Calculated properties

crystal; space group; theory; remark; result
monoclinic Co₂Y₂Si₂C; No. 12; r2SCAN; -; "density 5.65 g/cm³; energy above competing phases 1 meV/atom; cohesive energy 5.63 eV/atom; states at Fermi level 0.50 per eV per atom"
tetragonal MoFrO₃F; No. 100; r²SCAN+rVV10; -; "density 6.28 g/cm³; energy above competing phases -4 meV/atom"
RuIr3; Pm-3m; r2SCAN; -; "density 20.08 g/cm³; energy above competing phases 3 meV/atom; cohesive energy 6.96 eV/atom; states at Fermi level 0.83 per eV per atom"
rhombohedral CuPd₃Ca₂; No. 166; r²SCAN+rVV10; -; "density 7.14 g/cm³; energy above competing phases -28 meV/atom; cohesive energy 4.26 eV/atom; states at Fermi level 0.36 per eV per atom"
amorphous Si₀.₅B₀.₃₄Zr₀.₁₆O₁.₇N₀.₀₉; -; r²SCAN+rVV10; a learned potential made the glass; "density 2.668 g/cm³; Young's modulus 57.283 GPa; mean coordination of the cations 3.908; mean bond length 1.660 Å; formation energy -2.807 eV/atom"
Sr2YbRuO6; P21/c; r2SCAN; -; "density 6.76 g/cm³; energy above competing phases -37 meV/atom; cohesive energy 5.54 eV/atom"
amorphous As₃₉Te₆₁ (at.%); -; r²SCAN+rVV10; -; "density 5.435 g/cm³; mean coordination 2.500; mean bond length 2.673 Å; formation energy 0.118 eV/atom"
amorphous Si₀.₇₃Mg₀.₂₇O₁.₁₉N₀.₃₆; -; r²SCAN+rVV10; a learned potential made the glass; "density 2.677 g/cm³; Young's modulus 111.274 GPa; mean coordination of the cations 4.153; mean bond length 1.781 Å; formation energy -2.481 eV/atom"
amorphous (SiO₂)₀.₈₃(P₂O₅)₀.₁₀₅(Y₂O₃)₀.₀₆₄; -; r²SCAN+rVV10; a learned potential made the glass; density 2.62 g/cm³
tetragonal MnGe₄S₅; No. 79; PBEsol; not the ground state; "density 4.519 g/cm³; mean distance to the nearest neighbour 2.542 Å; lattice constant a 8.364 Å; lattice constant c 5.314 Å; mean distance from the S site to its 6 nearest neighbours 2.652 Å"
tetragonal Sn₂MgY₂; No. 127; r2SCAN; -; "density 5.52 g/cm³; energy above competing phases 15 meV/atom; cohesive energy 4.03 eV/atom; states at Fermi level 0.30 per eV per atom"
monoclinic Au₂ScLaO₆; No. 10; r2SCAN; -; "density 7.772 g/cm³; mean distance to the nearest neighbour 2.051 Å; lattice constant a 6.514 Å; lattice constant b 3.327 Å; lattice constant c 6.791 Å; β of the conventional cell 102.0 °"